First-principles data

Calculations on ordered SrSe₀.₂₅S₀.₇₅ in No. 123 (at 600 K) with r²SCAN+rVV10 yield a median free path (heat carriers) of 19 nm, a median speed (heat carriers) of 2.5 km/s and a median lifetime (heat carriers) of 8.0 ps.
Calculations on GeP₂ in No. 55 (at 600 K) with r²SCAN+rVV10 yield a median free path (heat carriers) of 40 nm, a median speed (heat carriers) of 2.4 km/s and a median lifetime (heat carriers) of 13 ps.
Calculations on SrSb₂O₄ in No. 12 (at 300 K) with r²SCAN+rVV10 yield a median free path (heat carriers) of 23 nm, a median speed (heat carriers) of 2.2 km/s and a median lifetime (heat carriers) of 9.4 ps.
With r²SCAN, we obtain for Sc2SiO5 in I41/amd (at 600 K) a median free path (heat carriers) of 6.1 nm, a median speed (heat carriers) of 4.3 km/s and a median lifetime (heat carriers) of 1.7 ps.
With r²SCAN, we obtain for La₂NHTe in No. 119 (at 600 K) a median free path (heat carriers) of 12 nm, a median speed (heat carriers) of 2.1 km/s and a median lifetime (heat carriers) of 5.4 ps.
Calculations on In₅As₃Se₃ in No. 25 (at 600 K) with r²SCAN+rVV10 yield a median free path (heat carriers) of 14 nm, a median speed (heat carriers) of 1.5 km/s and a median lifetime (heat carriers) of 10 ps.
Calculations on BiInO3 in R-3 (at 300 K) with r²SCAN yield a median free path (heat carriers) of 27 nm, a median speed (heat carriers) of 2.1 km/s and a median lifetime (heat carriers) of 12 ps.
With r²SCAN+U, we obtain for Ba2YCr3O7 in Pmmm (at 600 K) a median free path (heat carriers) of 6.0 nm, a median speed (heat carriers) of 3.1 km/s and a median lifetime (heat carriers) of 2.9 ps.
Calculations on RhAsP in No. 14 (at 600 K) with r²SCAN yield a median free path (heat carriers) of 63 nm, a median speed (heat carriers) of 3.3 km/s and a median lifetime (heat carriers) of 16 ps.
Calculations on Sr₂BN₂F in No. 62 (at 300 K) with r²SCAN yield a median free path (heat carriers) of 17 nm, a median speed (heat carriers) of 2.4 km/s and a median lifetime (heat carriers) of 7.0 ps.
Calculations on MgSnN2 in I-42d (at 300 K) with r²SCAN yield a median free path (heat carriers) of 270 nm, a median speed (heat carriers) of 3.9 km/s and a median lifetime (heat carriers) of 65 ps.
With r²SCAN, we obtain for ordered Hf₀.₂₅Zr₀.₇₅O₂ in No. 2 (at 300 K) a median free path (heat carriers) of 39 nm, a median speed (heat carriers) of 3.4 km/s and a median lifetime (heat carriers) of 10 ps.
Calculations on GaSiS₃ in No. 162 (at 300 K) with r²SCAN+rVV10 yield a median free path (heat carriers) of 55 nm, a median speed (heat carriers) of 3.1 km/s and a median lifetime (heat carriers) of 12 ps.
Calculations on MgBeSe₂ in No. 122 (at 600 K) with r²SCAN yield a median free path (heat carriers) of 48 nm, a median speed (heat carriers) of 2.7 km/s and a median lifetime (heat carriers) of 17 ps.
Calculations on orthorhombic perovskite SmRhO₃ (at 600 K) with r²SCAN yield a median free path (heat carriers) of 12 nm, a median speed (heat carriers) of 2.7 km/s and a median lifetime (heat carriers) of 4.2 ps.
Calculations on Zn₂(SeO₃)F₂ in No. 62 (at 600 K) with r²SCAN yield a median free path (heat carriers) of 9.4 nm, a median speed (heat carriers) of 2.6 km/s and a median lifetime (heat carriers) of 3.5 ps.